Calculated properties

DFT (r2SCAN) predicts that Hf2MnRu (No. 225) has a ΔEf of -0.40 eV per atom.
r2SCAN+U gives Sr4Sn3VO12 (No. 69) a mean atoms-in-molecules (AIM) basin volume for Sr of 16.4 Å^3, a mean atoms-in-molecules (AIM) basin volume for Sn of 9.1 Å^3, a mean atoms-in-molecules (AIM) basin volume for V of 6.8 Å^3 and a mean atoms-in-molecules (AIM) basin volume for O of 13.2 Å^3.
DFT (r2SCAN) gives the (110) surface of Ti5In4 (I4/mmm) (21.4 Å film) a mean density of states in a window of roughly ±0.2 eV centred on EF of 0.833 states/eV per atom.
DFT (r2SCAN) gives CoScTe (F-43m) (at 600 K) a frequency at 50% cumulative lattice thermal conductivity of 95 cm-1 and a frequency at 90% cumulative lattice thermal conductivity of 145 cm-1.
vdW-DF-cx gives AgTeF6 (No. 225) (ε_biax = +2.4% in the (111) plane) a mean density of states in a window of roughly ±0.2 eV centred on EF of 0.167 states/eV per atom, an energy difference ΔE with respect to the unstrained lattice of 1.348 meV atom⁻¹ and an average in-plane normal stress (+ tensile, − compressive) of 0.444 GPa.
hybrid DFT (HSE06) predicts that In2GaPuI6 (No. 146) has a calculated minimum direct band gap of 2.03 eV.
r2SCAN+U and HSE06 predicts that Fe2P2O7 (P-1) has an ωLO,max of 1220 cm-1.
DFT (r2SCAN) predicts that Sr2Ga3Ge (No. 69) has an interband ε2 at 3 eV of 13 and an interband ε2 at 5 eV of 6.8.
DFT (r2SCAN) gives CaTi(PO4)2 (No. 164) a CBM effective mass of 1.30 m_e.
r2SCAN+rVV10 predicts that amorphous Si64C36 at 2.618 g/cm³ (remark: a learned potential made the glass) has a modulus of elasticity in tension of 197.066 GPa, a mean bond length ⟨d⟩ of 2.058 Å, a formation energy of 0.249 eV per atom and a pressure (−Tr(σ)/3) of -5.315 GPa.
DFT (r2SCAN) predicts that PuIr3B2 (No. 191) has a real relative permittivity (n² − k²) at 633 nm of 5.4 and an imaginary part of the dielectric function at 633 nm of 18.
DFT (r2SCAN) predicts that Ni3InTe2 (No. 139) has a Fermi-level density of states g(EF) in the presence of SOC of 0.48 per eV per atom.
DFT (r2SCAN) predicts that Ca2YSbO6 (No. 7) (at 300 kelvin) has a κL ∥ a (within one 100 nm grain) of 1.4 W/m·K, an intragranular κ_lat along the b axis (grain size 100 nm) of 1.4 W/m·K and a κL ∥ c (within one 100 nm grain) of 1.4 W/m·K.
DFT (r2SCAN) gives V6InSb (Pm-3) a volume per atom of 15.8 Å^3/atom.
rVV10 gives SnGeSSe3 (No. 156) (remark: doubtful: differences from other cells or methods may come from unequal k-meshes, smearings or other settings) a frequency of the lowest Γ-point optical mode (negative values denote imaginary frequencies) of 25.52 cm-1.
DFT (r2SCAN) predicts that Y2Fe3Ir (No. 194) has a magnetization of 0.77 T and a degree of spin polarisation at the Fermi energy of -24 %.
DFT (r2SCAN) predicts that Mg7Ag2Ga (P3m1) has a real relative permittivity (n² − k²) at 633 nm of -17 and an imaginary part of the dielectric function at 633 nm of 31.
DFT (r2SCAN) predicts that Sr3Au4In2Ga2 (No. 164) has a mean Bader charge on strontium atoms of 1.42 e, a mean Bader charge on gold atoms of -1.24 e, a mean Bader charge on indium atoms of 0.45 e and a mean Bader charge on gallium atoms of -0.11 e.
DD-RSH-CAM predicts that lithium at the zinc position (Li_{Zn}) in CdZnS2 (No. 26) has a (+1/−1) thermodynamic transition level above the valence band edge of 0.63 eV and a (+1/−1) thermodynamic transition level below the conduction band edge of 2.62 eV.
r2SCAN+rVV10 predicts that C14H14Cl2N4Zn (No. 4) has an elastic modulus c44 of 14.7 GPa, an elastic modulus c55 of 9.2 GPa, an elastic modulus c66 of 6.2 GPa, an elastic modulus c15 of 2.3 GPa, an elastic modulus c25 of 1.5 GPa and an elastic modulus c35 of 6.1 GPa.
DFT (r2SCAN) predicts that Li2Y2PaS6 (No. 12) has a ΔEf of -2.03 eV per atom.
DFT (r2SCAN) predicts that WCr3Ir4 (I4/mmm) has an elastic modulus c11 of 354 GPa, an elastic modulus c12 of 149 GPa, an elastic modulus c13 of 189 GPa, an elastic modulus c33 of 411 GPa, an elastic modulus c44 of 195 GPa and an elastic modulus c66 of 198 GPa.
PET-OMat (a learned potential that was trained on PBE), at its own relaxed structure and not DFT's predicts that full-Heusler Ru2HfSn has a volume per atom of 16.7 Å^3/atom.
DFT (r2SCAN) predicts that PbCmV2O8 (No. 119) has a total magnetization of 6.11 μB per formula unit, a magnetization of 0.42 T and a degree of spin polarisation at the Fermi energy of -26 %.